Calculated properties

Formula	Space group	Method	Result	lab value
PtRhSr2	Amm2	DFT (r2SCAN)	energy above hull (E_hull) 76 meV/atom; cohesive energy 4.21 eV atom⁻¹; Fermi-level density of states 0.54 per eV per atom; band value of the electronic specific heat coefficient 5.08 mJ/(mol K²); crystal density 7.08 g cm⁻³; E_form (SOC) -0.514 eV atom⁻¹	-
RhCrTi2	P4/mmm	DFT (r2SCAN)	energy above hull (E_hull) 30 meV/atom; cohesive energy 5.04 eV atom⁻¹; Fermi-level density of states 0.49 per eV per atom; band value of the electronic specific heat coefficient 4.64 mJ/(mol K²); crystal density 7.25 g cm⁻³	-
TiCe4O4Te4	C2/m	DFT (r2SCAN)	energy above hull (E_hull) 0.0 meV/atom; cohesive energy 5.86 eV atom⁻¹; Fermi-level density of states 0.71 per eV per atom; band value of the electronic specific heat coefficient 21.8 mJ/(mol K²); crystal density 6.42 g cm⁻³; E_form (SOC) -2.698 eV atom⁻¹	-
Ru6Li2NaO12	P-6	DFT (r2SCAN)	energy above hull (E_hull) 46 meV/atom; cohesive energy 4.93 eV atom⁻¹; Fermi-level density of states 0.32 per eV per atom; band value of the electronic specific heat coefficient 15.8 mJ/(mol K²); crystal density 6.57 g cm⁻³	-
IrLaSiH	P4/nmm	DFT (r2SCAN)	energy above hull (E_hull) 0.0 meV/atom; cohesive energy 5.51 eV atom⁻¹; Fermi-level density of states 0.39 per eV per atom; band value of the electronic specific heat coefficient 3.72 mJ/(mol K²); crystal density 8.85 g cm⁻³; E_form (SOC) -0.990 eV atom⁻¹	-
La2InGa2	C2/m	DFT (r2SCAN)	energy above hull (E_hull) 61 meV/atom; cohesive energy 3.88 eV atom⁻¹; Fermi-level density of states 0.37 per eV per atom; band value of the electronic specific heat coefficient 4.35 mJ/(mol K²); crystal density 6.66 g cm⁻³	-
IrMnCa2O6	C2/m	r2SCAN+U	energy above hull (E_hull) 56 meV/atom; Fermi-level density of states 0.13 per eV per atom; band value of the electronic specific heat coefficient 3.1 mJ/(mol K²); crystal density 6.30 g cm⁻³; E_form (SOC) -2.234 eV atom⁻¹	-
SnPd5Y6	Cmmm	DFT (r2SCAN)	energy above hull (E_hull) 73 meV/atom; cohesive energy 4.89 eV atom⁻¹; Fermi-level density of states 0.62 per eV per atom; band value of the electronic specific heat coefficient 17.4 mJ/(mol K²); crystal density 7.34 g cm⁻³; E_form (SOC) -0.845 eV atom⁻¹	-
Ru5Nb2GeB2	P4/mbm	DFT (r2SCAN)	energy above hull (E_hull) 0.0 meV/atom; cohesive energy 6.62 eV atom⁻¹; Fermi-level density of states 0.31 per eV per atom; band value of the electronic specific heat coefficient 7.3 mJ/(mol K²); crystal density 10.24 g cm⁻³	-
Pd12Au3Ge	P4/mmm	DFT (r2SCAN)	energy above hull (E_hull) 27 meV/atom; cohesive energy 4.09 eV atom⁻¹; Fermi-level density of states 0.96 per eV per atom; band value of the electronic specific heat coefficient 36.3 mJ/(mol K²); crystal density 13.13 g cm⁻³; E_form (SOC) -0.137 eV atom⁻¹	-
La2Pd6Al	P-3m1	DFT (r2SCAN)	energy above hull (E_hull) 11 meV/atom; cohesive energy 4.89 eV atom⁻¹; Fermi-level density of states 0.26 per eV per atom; band value of the electronic specific heat coefficient 5.58 mJ/(mol K²); crystal density 9.16 g cm⁻³	-
VWMo2	Fm-3m	DFT (r2SCAN)	energy above hull (E_hull) 0.0 meV/atom; cohesive energy 6.09 eV atom⁻¹; Fermi-level density of states 0.47 per eV per atom; band value of the electronic specific heat coefficient 4.48 mJ/(mol K²); crystal density 11.74 g cm⁻³; E_form (SOC) -0.104 eV atom⁻¹	-
Pt4Pd2Y2P	I4/mmm	DFT (r2SCAN)	energy above hull (E_hull) 69 meV/atom; cohesive energy 5.71 eV atom⁻¹; Fermi-level density of states 0.43 per eV per atom; band value of the electronic specific heat coefficient 9.18 mJ/(mol K²); crystal density 12.58 g cm⁻³; E_form (SOC) -0.951 eV atom⁻¹	-
RhMn3Nb2	P6_3/mmc	DFT (r2SCAN)	energy above hull (E_hull) 20 meV/atom; cohesive energy 4.88 eV atom⁻¹; Fermi-level density of states 0.68 per eV per atom; band value of the electronic specific heat coefficient 9.66 mJ/(mol K²); crystal density 8.43 g cm⁻³	-
LuSi	Cmcm	DFT (r2SCAN)	energy above hull (E_hull) 0.0 meV/atom; cohesive energy 5.35 eV atom⁻¹; Fermi-level density of states 0.42 per eV per atom; band value of the electronic specific heat coefficient 1.98 mJ/(mol K²); crystal density 8.50 g cm⁻³	density = 8.461 g/cm³ (X-ray)
Zn2Mg4Y	P4_2/mnm	DFT (r2SCAN)	energy above hull (E_hull) 59 meV/atom; cohesive energy 2.13 eV atom⁻¹; Fermi-level density of states 0.42 per eV per atom; band value of the electronic specific heat coefficient 6.86 mJ/(mol K²); crystal density 3.55 g cm⁻³	-